1. W2MoTe2Se4 (P-6m2): r2SCAN+SOC valence spin splitting 180 meV, conduction spin splitting 28 meV
2. Tl5AsS4Cl2 (Amm2): r2SCAN+SOC valence spin splitting 0.00 meV, conduction spin splitting 0.00 meV
3. K2HfBr5Cl (I4mm): r2SCAN+SOC valence spin splitting 0.00 meV, valence spin splitting coefficient α 0.05 eV Å, conduction split off energy 0.29 eV, conduction spin splitting 0.00 meV
4. TlAgCaF6 (P4_2nm): r2SCAN+SOC valence spin splitting 6 meV, conduction spin splitting 0.00 meV